triclinic RbVO₂(IO₃)₂ [P1̄]
functional: r2SCAN
stiffness matrix element C11: 80.8 GPa
stiffness matrix element C12: 16.1 GPa
stiffness matrix element C13: 10.8 GPa
stiffness matrix element C22: 36.0 GPa
stiffness matrix element C23: 18.1 GPa
stiffness matrix element C33: 36.4 GPa

HgBeS2 [Pmn21]
functional: r2SCAN
stiffness matrix element C11: 102 GPa
stiffness matrix element C12: 31.5 GPa
stiffness matrix element C13: 49.6 GPa
stiffness matrix element C22: 156 GPa
stiffness matrix element C23: 65.1 GPa
stiffness matrix element C33: 105 GPa

triclinic Zn₄Ta₂O₉ [P1̄]
functional: r2SCAN
stiffness matrix element C11: 226 GPa
stiffness matrix element C12: 104 GPa
stiffness matrix element C13: 109 GPa
stiffness matrix element C22: 202 GPa
stiffness matrix element C23: 110 GPa
stiffness matrix element C33: 202 GPa

polar orthorhombic ZrO₂
functional: r2SCAN
stiffness matrix element C44: 86.3 GPa
stiffness matrix element C55: 84.3 GPa
stiffness matrix element C66: 122 GPa

triclinic Sr₂La₂MgTi₃O₁₂ [P1]
functional: r2SCAN
stiffness matrix element C11: 263 GPa
stiffness matrix element C12: 85.5 GPa
stiffness matrix element C13: 87.2 GPa
stiffness matrix element C22: 297 GPa
stiffness matrix element C23: 124 GPa
stiffness matrix element C33: 279 GPa

monoclinic Sr₄Bi₂O [P2₁/m]
functional: r²SCAN+rVV10
stiffness matrix element C44: 20.5 GPa
stiffness matrix element C55: 21.9 GPa
stiffness matrix element C66: 13.5 GPa
stiffness matrix element C15: -17.9 GPa
stiffness matrix element C25: 0.5 GPa
stiffness matrix element C35: 1.9 GPa

monoclinic NaCrW₂O₈ [P2/c]
functional: r²SCAN+U
stiffness matrix element C11: 139 GPa
stiffness matrix element C12: 65.2 GPa
stiffness matrix element C13: 68.5 GPa
stiffness matrix element C22: 173 GPa
stiffness matrix element C23: 71.3 GPa
stiffness matrix element C33: 257 GPa

monoclinic C₄H₉NO₄S [Pc]
functional: r²SCAN+rVV10
stiffness matrix element C11: 17.1 GPa
stiffness matrix element C12: 9.1 GPa
stiffness matrix element C13: 12.7 GPa
stiffness matrix element C22: 37.6 GPa
stiffness matrix element C23: 18.4 GPa
stiffness matrix element C33: 32.6 GPa

monoclinic Ni₄GeSi₃ [Pm]
functional: r2SCAN
stiffness matrix element C44: 107 GPa
stiffness matrix element C55: 136 GPa
stiffness matrix element C66: 134 GPa
stiffness matrix element C15: 5.5 GPa
stiffness matrix element C25: -0.4 GPa
stiffness matrix element C35: -7.4 GPa

orthorhombic Ba₆As₃O [Cmc2₁]
functional: r²SCAN+rVV10
stiffness matrix element C44: 7.7 GPa
stiffness matrix element C55: 9.0 GPa
stiffness matrix element C66: 5.1 GPa

orthorhombic SrLa₃Se₄ [Cmmm]
functional: r²SCAN+rVV10
stiffness matrix element C44: 21.2 GPa
stiffness matrix element C55: 76.5 GPa
stiffness matrix element C66: 21.6 GPa

tetragonal MgZr₅Ru₄ [P4/mmm]
functional: r2SCAN
stiffness matrix element C11: 300 GPa
stiffness matrix element C12: 90.2 GPa
stiffness matrix element C13: 91.7 GPa
stiffness matrix element C33: 146 GPa
stiffness matrix element C44: 67.0 GPa
stiffness matrix element C66: 65.8 GPa

tetragonal Sc₂InSi₂ [P4/mbm]
functional: r2SCAN
stiffness matrix element C11: 157 GPa
stiffness matrix element C12: 72.2 GPa
stiffness matrix element C13: 56.7 GPa
stiffness matrix element C33: 159 GPa
stiffness matrix element C44: 77.8 GPa
stiffness matrix element C66: 58.0 GPa

CrO3 [Ama2]
functional: r²SCAN+rVV10 and r²SCAN
stiffness matrix element C44: 2.8 GPa
stiffness matrix element C55: 8.0 GPa
stiffness matrix element C66: 12.9 GPa

orthorhombic Sr₃Pd₂Ga₉ [Immm]
functional: r2SCAN
stiffness matrix element C11: 118 GPa
stiffness matrix element C13: 39.0 GPa
stiffness matrix element C23: 42.3 GPa
stiffness matrix element C33: 127 GPa

triclinic MgNb₄VO₁₂ [P1]
functional: r²SCAN+U
stiffness matrix element C45: -1.2 GPa
stiffness matrix element C46: -1.4 GPa
stiffness matrix element C56: -5.2 GPa

rhombohedral La₂CoPdO₆ [R3̄]
functional: r²SCAN+U
stiffness matrix element C15: -11.6 GPa

triclinic Lu₃TaO₇ [P1̄]
functional: r2SCAN
stiffness matrix element C45: 18.6 GPa
stiffness matrix element C46: 3.5 GPa
stiffness matrix element C56: 3.4 GPa

tetragonal Sr₂Pd₃AuZn₄ [P4̄m2]
functional: r2SCAN
stiffness matrix element C11: 113 GPa
stiffness matrix element C12: 43.0 GPa
stiffness matrix element C13: 76.2 GPa
stiffness matrix element C33: 107 GPa
stiffness matrix element C44: 26.0 GPa
stiffness matrix element C66: 7.5 GPa

triclinic Ag₄Al₅ [P1̄]
functional: r2SCAN
stiffness matrix element C11: 138 GPa
stiffness matrix element C12: 82.5 GPa
stiffness matrix element C13: 75.6 GPa
stiffness matrix element C22: 125 GPa
stiffness matrix element C23: 81.1 GPa
stiffness matrix element C33: 157 GPa

hexagonal MgGa₂ [P6₃/mmc]
functional: r2SCAN
stiffness matrix element C11: 90.6 GPa
stiffness matrix element C12: 82.3 GPa
stiffness matrix element C13: 30.1 GPa
stiffness matrix element C33: 94.8 GPa
stiffness matrix element C44: 34.7 GPa

Sb2O2(SO4) [P21212]
functional: r²SCAN+rVV10 and r²SCAN
stiffness matrix element C44: 9.3 GPa
stiffness matrix element C55: 16.1 GPa
stiffness matrix element C66: 31.4 GPa

Y2NiIrSi4 [Amm2]
functional: r2SCAN
stiffness matrix element C11: 194 GPa
stiffness matrix element C12: 85.9 GPa
stiffness matrix element C13: 134 GPa
stiffness matrix element C22: 183 GPa
stiffness matrix element C23: 95.0 GPa
stiffness matrix element C33: 216 GPa

orthorhombic BaY₂S₄ [Cmcm]
functional: r²SCAN+rVV10
stiffness matrix element C44: 32.9 GPa
stiffness matrix element C55: 32.4 GPa
stiffness matrix element C66: 49.1 GPa

Cr₂AlB₂ MAB phase
functional: r2SCAN
stiffness matrix element C44: 165 GPa
stiffness matrix element C55: 231 GPa
stiffness matrix element C66: 178 GPa

trigonal AgTeF₆ [P3̄1c]
functional: r2SCAN
stiffness matrix element C11: 9.6 GPa
stiffness matrix element C12: 0.1 GPa
stiffness matrix element C13: 6.0 GPa
stiffness matrix element C33: 25.9 GPa
stiffness matrix element C44: 15.1 GPa
stiffness matrix element C15: -3.0 GPa

VW2 [Fmmm]
functional: r2SCAN
stiffness matrix element C11: 457 GPa
stiffness matrix element C12: 199 GPa
stiffness matrix element C13: 183 GPa
stiffness matrix element C22: 411 GPa
stiffness matrix element C23: 217 GPa
stiffness matrix element C33: 422 GPa

orthorhombic BaPt₂Al [Pmmn]
functional: r2SCAN
stiffness matrix element C11: 134 GPa
stiffness matrix element C12: 41.0 GPa
stiffness matrix element C13: 42.0 GPa
stiffness matrix element C22: 118 GPa
stiffness matrix element C23: 50.8 GPa
stiffness matrix element C33: 94.0 GPa

orthorhombic (H₃O)F [Pnma]
functional: r²SCAN+rVV10
stiffness matrix element C11: 18.6 GPa
stiffness matrix element C12: 9.0 GPa
stiffness matrix element C13: 10.1 GPa
stiffness matrix element C22: 88.5 GPa
stiffness matrix element C23: 29.0 GPa
stiffness matrix element C33: 31.5 GPa

cubic BaMn₃Cr₄O₁₂ [Im3̄]
functional: r²SCAN+U
stiffness matrix element C11: 356 GPa
stiffness matrix element C12: 139 GPa
stiffness matrix element C44: 89.0 GPa

CaMgSi2O6 [C2/c]
functional: r2SCAN
stiffness matrix element C11: 96.9 GPa
stiffness matrix element C12: 75.2 GPa
stiffness matrix element C13: 51.3 GPa
stiffness matrix element C22: 126 GPa
stiffness matrix element C23: 76.7 GPa
stiffness matrix element C33: 290 GPa

triclinic SrBi₇Ti₆O₂₄ [P1]
functional: r2SCAN
stiffness matrix element C45: 1.4 GPa
stiffness matrix element C46: -0.6 GPa
stiffness matrix element C56: -6.1 GPa